1. TeO₂ (space group Pbca, No. 61): a calculation of effective masses (r2SCAN on HSE06+D3's structure, without spin-orbit coupling) abs(E_c↑ − E_c↓) 0.00 eV, energy separation to the next conduction band at the CBM 0.60 eV, smallest energy separation to the next band among states near the valence band maximum 0.00 eV, effective hole mass m_h* along the direction of smallest mass 1.06 m_e, highest hole effective mass in any crystal direction 3.88 m_e, abs(E_v↑ − E_v↓) 0.00 eV